DFT results

Within r2SCAN, high-pressure clinoenstatite (MgSiO3) (space group C2/c) is found to have a C44 of 110 GPa, a C55 of 72.7 GPa, a C66 of 76.6 GPa, a C15 of 44.2 GPa, a C25 of 26.8 GPa and a C35 of 31.3 GPa.